Compound, Method, Remark, Electron barrier height [eV], Hole barrier height [eV]
Cu(110) contact to CaO2H2(0001), r2SCAN+rVV10 with HSE06 band edges, this method failed a lab check: a barrier's change between two metals on one substrate, 2.36, 3.78
TaRu/O-terminated diamond(100) interface, r2SCAN with HSE06 band edges, this method failed its lab check, 3.18, 2.11
Cu3Au(100) contact to LaSF(001), r2SCAN+rVV10 with HSE06 band edges, this method failed a lab check: a barrier's change between two metals on one substrate, -0.0846, 2.44
PdIn/GaAs(100) interface, r2SCAN with HSE06 band edges, this method failed a lab check: a barrier's change between two contacts on one III–V crystal; this method failed a lab check: a barrier's change between two nitrides or other such compounds on Si or Ge, 0.704, 0.521
Im-3m Cr(100) on Cmce KO(010), r2SCAN+rVV10 with HSE06 band edges, this method failed a lab check: a barrier's change between two metals on one substrate, 1.44, 2.79
CaBi2 on SiGe(001), r2SCAN with HSE06 band edges, this method failed its lab check, 0.16, 0.87
Sb2Te(0001) contact to hexagonal ZnS(0001)A [4H polytype], r2SCAN+rVV10 with HSE06 band edges, this method failed a lab check: a barrier's change between two metals on one substrate, 1.42, 2.02
Cmcm CaAg(001) on P31c Si3N4(10-10), r2SCAN+rVV10 with HSE06 band edges, this method failed a lab check: a barrier's change between two metals on one substrate, 3.12, 3.03
V2C(110) contact to Ge(110), r2SCAN+rVV10 with HSE06 band edges, this method failed a lab check: a barrier's change between two metals on one substrate, 0.679, -0.00777
CoS2(100) contact to AlInN2(100) [wurtzite (11-20)], r2SCAN+rVV10 with HSE06 band edges, this method failed a lab check: a barrier's change between two metals on one substrate, 0.27, 2.24
YIr2/Si(111) interface, r2SCAN with HSE06 band edges, this method failed its lab check, 0.56, 0.56
Gd3Si5/AlGaAs2(001) interface, r2SCAN with HSE06 band edges, this method failed a lab check: a barrier's change between two contacts on one III–V crystal; this method failed a lab check: a barrier's change between two nitrides or other such compounds on Si or Ge; 4f levels left out, 0.41, 1.33
1L-arsenene supported on Ti(0001), r2SCAN+rVV10 with HSE06 band edges, "the sheet didn't stay whole; this method failed a lab check: a barrier's change between two contacts, against spectra", 1.165, 0.94
Y2BiO2(103) contact to HfSiO4(110), r2SCAN+rVV10 with HSE06 band edges, this method failed a lab check: a barrier's change between two metals on one substrate, 1.97, 5.32
AuSn4(010) contact to cubic GeTe(100), r2SCAN+rVV10 with HSE06 band edges, this method failed a lab check: a barrier's change between two metals on one substrate, 0.43, -0.15